First-principles data

Crystal; Space group; Method; Lowest optical phonon frequency at Γ (imaginary shown as negative) [cm⁻¹]
tetragonal Mo-Rh-Pt-Al compound MoRhPt2Al4; #99; PET-OMat-S (machine-learned potential); 66.35